First-principles data

AgAu₃Ta₄Zr₄ (I4mm, #107) by DFT-PBEsol → unit cell volume (24 atoms) 447.8 Å³
C₃Si₁₂Sn (Fmm2, #42) by DFT-PBEsol → cell volume 1049 Å³, number of formula units Z 4
Co₄Sb₂Sc (P4₂/mnm, #136) by DFT-PBEsol → volume of the conventional unit cell (Z = 2) 207.8 Å³
Ge₆Si₅Sn (Pm, #6) by DFT-r2SCAN → cell volume 269.0 Å³, number of atoms in the cell 12